Simulation summary

According to r2SCAN+rVV10, As2Te2S (P-1) (at 300 K) has a cutoff frequency for 50% of the phonon heat transport in 100 nm grains of 28 cm⁻¹ and a cutoff frequency for 90% of the phonon heat transport in 100 nm grains of 88 cm⁻¹.
At the r²SCAN level, triclinic Ba2As2O7 (barium pyroarsenate) (No. 2) shows an elastic tensor component C24 of 0.5 GPa, an elastic tensor component C25 of 6.2 GPa, an elastic tensor component C26 of 0.4 GPa, an elastic tensor component C34 of 17.4 GPa, an elastic tensor component C35 of 4.7 GPa and an elastic tensor component C36 of -2.1 GPa.
At the r2SCAN and r2SCAN+rVV10 level, TeS (P1) shows a high-frequency dielectric constant ε∞ of 11.8, an ε_ion of 4.01, a refractive index n of 3.44, a birefringence magnitude of 0.792, a reflectance R (hν < Eg) of 0.302 and an electronic polarizability of 10.7 Å³ per formula unit.
At the LDA level, a (110) slab of schreibersite (Fe2NiP) (12.5 Å thick) (remark: doubtful: it includes the strain energy of another functional's geometry) shows a surface energy σ of 2.14 J/m².
According to r2SCAN+rVV10, rhombohedral CaLaPS (No. 160) has an rms thermal displacement of S atoms parallel to c at 298 K of 0.089 Å and a root mean square atomic displacement (S, ⊥ c, 298 K) of 0.091 Å.
At the r2SCAN+U level, tetragonal Ba8Y4CuW3O24 (No. 139) shows a stabilisation energy of the lowest-energy order found (collinear or non-collinear) with respect to the candidate's own magnetic order of 0.0 meV per magnetic atom, a noncollinear stabilization energy with the crystal structure held fixed of 0.0 meV per magnetic atom, an E(lowest collinear) − E(noncollinear) of 0.0 meV per magnetic atom, an energy lowering from the most stable planar or collinear to a non-coplanar spin structure of 0.0 meV per magnetic atom, an energy of the FM state above the lowest magnetic order (collinear or noncollinear) of 8 meV per magnetic atom and a μ₀M (noncollinearity allowed) of 0.00 T.
According to LDA, Zr2C (P42/mnm) has a volume of 16.3 Å^3/atom.
At the r2SCAN+U level, orthorhombic LaMoO3 (No. 62) shows a maximal altermagnetic spin-splitting energy of 0.16 eV, an average altermagnetic (AM) splitting of opposite-spin bands of 0.017 eV and an energy gain of the most stable altermagnetic configuration over the lowest non-altermagnetic one of 11.0 meV per magnetic atom.